Calculated properties

* Ti4NbCo5 (P4/mmm): DFT-r2SCAN net magnetic moment 0.55 μB per atom
* K4AgNp3O12 (Im-3m): r2SCAN+U net magnetic moment 0.00 μB per atom